Computed values

YRh$_{3}$Ga$_{2}$ in P6/mmm
functional: PET-OMAD-S (machine-learned potential)
unit cell volume (6 atoms): 98.84 Å³

Pb$_{2}$TmSbO$_{6}$ in C2/c
functional: DFT-r2SCAN
unit cell volume: 565.6 Å³
number of formula units Z: 4

Fe$_{4}$Co$_{5}$Al$_{3}$ in Imm2
functional: DFT-r2SCAN
unit cell volume: 275.1 Å³
number of atoms in the cell: 24

ScNiC$_{2}$ in P4/nmm
functional: DFT-r2SCAN
unit cell volume (8 atoms): 81.28 Å³

Mn$_{2}$Pd$_{8}$Al in C2/m
functional: DFT-r2SCAN
unit cell volume (Z = 2): 324.5 Å³

HfZrSi$_{2}$S$_{8}$ in P422
functional: PET-MAD-S 1.6 (machine-learned potential)
unit cell volume (12 atoms): 222.8 Å³

GaSnBi in I4mm
functional: DFT-r2SCAN
unit cell volume: 155.3 Å³
number of atoms in the cell: 6

IrPt2NiSi2 in R-3m
functional: DFT (LDA)
unit cell volume (hexagonal axes, 18 atoms): 260.3 Å³
volume per atom: 14.46 Å³

MgTlInZnF6 in F-43m
functional: DFT-r2SCAN
unit cell volume (Z = 4): 550.1 Å³

W$_{7}$Mo in C2/m
functional: DFT-r2SCAN
unit cell volume: 251.4 Å³
number of formula units Z: 2

Cs$_{2}$TiBr$_{5}$I in I4mm
functional: r²SCANh+SOC
unit cell volume (18 atoms): 662.8 Å³

In2Al2P3Sb in R3m
functional: DFT-r2SCAN
unit cell volume (hexagonal axes): 600.5 Å³
number of formula units Z: 3

Ca2GeCrO5 in Cm
functional: PBE+U
unit cell volume: 754.9 Å³
number of formula units Z: 6

Cs$_{2}$CdTiO$_{4}$ in Pca2$_{1}$
functional: r²SCAN+U
unit cell volume (Z = 8): 1303 Å³

Zr3AuIn2 in P4/mmm
functional: DFT-r2SCAN
unit cell volume: 126.5 Å³
number of atoms in the cell: 6

Th$_{2}$Tl in I4/mcm
functional: DFT-r2SCAN
unit cell volume: 374.8 Å³
number of atoms in the cell: 12

BeSiP2 in I-42d
functional: DFT (LDA)
unit cell volume: 259.7 Å³
number of formula units Z: 4

Au$_{3}$Co$_{2}$NiO$_{6}$ in C2/m
functional: DFT-r2SCAN
remark: not the ground state
unit cell volume (24 atoms): 266.5 Å³
volume per atom: 11.11 Å³

LiBrCl$_{2}$ in R$\bar{3}$m
functional: DFT-r2SCAN
unit cell volume (hexagonal axes): 290.9 Å³
number of formula units Z: 3
volume per atom: 24.24 Å³

Fe$_{8}$Pt in I4/mmm
functional: DFT-r2SCAN
unit cell volume (18 atoms): 220.3 Å³

PtCd$_{3}$ in C2/m
functional: MACE-MPA-0 (machine-learned potential)
unit cell volume (8 atoms): 155.1 Å³

Ga$_{3}$GeSbAs$_{2}$ in Pmn2$_{1}$
functional: r²SCAN+rVV10
unit cell volume: 675.6 Å³
number of atoms in the cell: 28
volume per atom: 24.13 Å³

CuAu in Pmma
functional: DFT-r2SCAN
unit cell volume: 58.27 Å³
number of formula units Z: 2

Sr7CdAl12O24Se2 in R3m
functional: DFT-HSE06
unit cell volume (hexagonal axes): 2383 Å³
number of formula units Z: 3